DFT results

Q: What does r²SCAN give for NiSi on GaAs(001)?
A: The interface energy is 1.46 J/m².

Q: What does r²SCAN give for titanium aluminide/aluminum antimonide (001)?
A: The interface energy is 0.981 J/m².

Task: estimate the r²SCAN result for α-FeSi₂/silicon(110), with segregated Li.
Answer: interface energy 0.87 J/m²

Q: What does r²SCAN give for Hf4CuSi4 on Si(001)?
A: The interface energy is 0.54 J/m².

Task: estimate the r²SCAN result for holmium/indium arsenide (110).
Answer: interface energy -3.38 J/m²

Task: estimate the r²SCAN result for HfRh/zinc telluride (001).
Answer: interface energy 0.61 J/m²

Q: What does r²SCAN give for WGe2 on InAs(001)?
A: The interface energy is 1.15 J/m².

Q: What does r²SCAN give for niobium trialuminide/AlGaAs₂(110)?
A: The interface energy is 1.32 J/m².

Task: estimate the r²SCAN result for HfRu/aluminum nitride (0001).
Answer: interface energy 2.47 J/m²

Task: estimate the r²SCAN result for ScIn₃/O-terminated diamond(001).
Answer: interface energy -3.62 J/m²

Q: What does r²SCAN give for RhSn2 on diamond(001)?
A: The interface energy is 4.35 J/m².

Q: What does r²SCAN give for strontium/AlGaSb₂(001)?
A: The interface energy is -2.48 J/m².

Q: What does r²SCAN give for α-FeSi₂/silicon(111), with segregated Ga?
A: The interface energy is 1.36 J/m².

Q: What does r²SCAN give for VPd₂/germanium(001)?
A: The interface energy is 0.01 J/m².

Q: What does r²SCAN give for PtIn₂/aluminum arsenide (001)?
A: The interface energy is 1.03 J/m².

Task: estimate the r²SCAN result for NbC on Ga2AsSb(001).
Answer: interface energy 1.05 J/m²

Q: What does r²SCAN give for cobalt disilicide/F-terminated diamond(110)?
A: The interface energy is -1.99 J/m².

Q: What does r²SCAN give for C₄₉-TiSi₂/silicon(001), with segregated Zr?
A: The interface energy is 1.09 J/m².

Task: estimate the r²SCAN result for hafnium digermanide/cadmium telluride (110).
Answer: interface energy 0.569 J/m²